Compound & Symmetry & Functional & Volume of the conventional unit cell [Å³] & Number of atoms in the cell & Volume per atom [Å³] \\
\hline
Hg3BeS2Se2 & Cmm2 & hybrid DFT (HSE06) & 386.1 & 16 & 24.13 \\